DFT (r2SCAN) run on SrMnO3 (#221) finished: cell volume V = 54.50 Å³, number of atoms in the cell = 5
r2SCAN+rVV10 run on Sc(SO4)Cl (#15) finished: unit cell volume (Z = 4) = 430.6 Å³